Simulation summary

With r²SCAN, we obtain for cubic MgInF6 in No. 225 a unscreened plasma energy of free electrons of 1.36 eV, a lowest plasmon of 1.39 eV, a width of clear window above plasmon of 9.01 eV, a sunlight absorbed by an opaque piece of 85 %, a daylight through a 10 nm film of 100 % and a mean interband ε2 from 800 to 2500 nm of 0.78.
With r²SCAN, we obtain for Sr2ZnIn in Fm-3m a unscreened plasma energy of free electrons of 4.67 eV, a lowest plasmon of 7.37 eV, a plasmonic quality −ε1/ε2 at 633 nm of 0.29, a sunlight absorbed by an opaque piece of 36 %, a daylight through a 10 nm film of 31 % and a mean interband ε2 from 800 to 2500 nm of 20.
With r²SCAN, we obtain for orthorhombic SrGa2Sn4 in No. 65 a unscreened plasma energy of free electrons of 5.21 eV, a least unscreened plasma energy over polarisations of 2.46 eV, a lowest plasmon of 12.69 eV, a plasmonic quality −ε1/ε2 at 633 nm of 0.42, a sunlight absorbed by an opaque piece of 31 % and a daylight through a 10 nm film of 15 %.
Calculations on orthorhombic La3Pt2Ga3 in No. 63 with r²SCAN yield a unscreened plasma energy of free electrons of 3.07 eV, a least unscreened plasma energy over polarisations of 2.37 eV, a lowest plasmon of 12.75 eV, a plasmonic quality −ε1/ε2 at 633 nm of 0.58, a sunlight absorbed by an opaque piece of 42 % and a daylight through a 10 nm film of 40 %.
Calculations on tetragonal SrPd8Cu4 in No. 139 with r²SCAN yield a unscreened plasma energy of free electrons of 3.68 eV, a lowest plasmon of 7.66 eV, a plasmonic quality −ε1/ε2 at 633 nm of 0.17, a sunlight absorbed by an opaque piece of 41 %, a daylight through a 10 nm film of 26 % and a width of hyperbolic range of 0.00 eV.
Calculations on orthorhombic PdPtGe4 in No. 30 with r²SCAN yield a unscreened plasma energy of free electrons of 3.79 eV, a least unscreened plasma energy over polarisations of 3.15 eV, a lowest plasmon of 18.04 eV, a sunlight absorbed by an opaque piece of 42 %, a daylight through a 10 nm film of 19 % and a width of hyperbolic range of 0.00 eV.
Calculations on orthorhombic SrRh2Ga5 in No. 71 with r²SCAN yield a unscreened plasma energy of free electrons of 4.94 eV, a least unscreened plasma energy over polarisations of 4.40 eV, a lowest plasmon of 13.57 eV, a plasmonic quality −ε1/ε2 at 633 nm of 0.45, a sunlight absorbed by an opaque piece of 37 % and a daylight through a 10 nm film of 27 %.
Calculations on tetragonal BaNiSn2Ge in No. 107 with r²SCAN yield a unscreened plasma energy of free electrons of 3.91 eV, a least unscreened plasma energy over polarisations of 3.49 eV, a lowest plasmon of 12.25 eV, a plasmonic quality −ε1/ε2 at 633 nm of 0.09, a sunlight absorbed by an opaque piece of 41 % and a daylight through a 10 nm film of 21 %.